Fe2Ni in P-3m1 | DFT (r2SCAN) | cell volume per atom 12 A^3/atom